Calculated properties

CrSbO₅ in C2/c, #15, at T = 600 K
functional: r2SCAN+U
phonon frequency at 50% of cumulative κ_lat (grain size 100 nm): 72 cm⁻¹
phonon frequency at 90% of cumulative κ_lat (grain size 100 nm): 217 cm⁻¹

Y₃Fe₂Hg in P4/mmm, #123
functional: PET-OMat-S (machine-learned potential)
remark: not the ground state
lowest q = 0 optical phonon frequency ν_opt (minus sign if imaginary): 46.38 cm⁻¹

Ca₃Sb₂S₄Te₂ in R3̄m, #166, -1.5% (0001) biaxial strain
functional: rVV10
average volume per atom: 26 Å^3/atom

SrCaZnP₂ in Cmc2₁, #36
functional: r2SCAN + SOC
remark: The undoped crystal's own electrons and holes change the coefficient by 10 μV/K or more up to 10¹⁸ per cm³ at 600 K and up to 10¹⁹ at 900 K, and the second set's often at heavier doping and lower temperature too. Those values hang on the gap, and on giving electrons and holes the same relaxation time. r2SCAN usually makes a gap too narrow. HSE06 gives these bands a gap of 0.99 eV
S (undoped, τ ∝ 1/DOS, 300 K): 602 μV K⁻¹
S (undoped, τ ∝ 1/DOS, 600 K): 194 μV K⁻¹
S (undoped, τ ∝ 1/DOS, 900 K): 50 μV K⁻¹